Computed values

formula & symmetry & method & result \\
\hline
Ru2PtAl3 & P4/mmm & SevenNet-l3i5 (machine-learned potential) & unit cell volume (6 atoms) 82.85 Å³ \\
KNaNiF₄ & Fmm2, orthorhombic & CHGNet 0.3.0 (machine-learned potential) & unit cell volume 409.2 Å³; number of atoms in the cell 28; volume per atom 14.61 Å³ \\
In₂AlN₃ & P3m1, trigonal & r2SCAN & unit cell volume (12 atoms) 166.0 Å³ \\
Fe₃Au & Pm-3m, cubic & MACE-MPA-0 (machine-learned potential) & unit cell volume 54.08 Å³; number of formula units Z 1; volume per atom 13.52 Å³ \\